TbCrTeO6 (space group P-31c), at 600 K by r²SCAN+U => lattice thermal conductivity (a) 5.7 W/(m K), lattice thermal conductivity (b) 5.7 W/(m K), lattice thermal conductivity (c) 4.7 W/(m K)
W₃MoSe₆S₂ (space group P3m1), T/K = 600 by r²SCAN+rVV10 => lattice thermal conductivity 23 W/(m K), isotopically pure lattice thermal conductivity 25 W/(m K), lattice thermal conductivity in 100 nm grains 12 W/(m K), lattice thermal diffusivity 11 mm²/s, isochoric heat capacity 2.02 MJ/(m³ K), heat capacity weighted anharmonic linewidth percent of frequency 0.48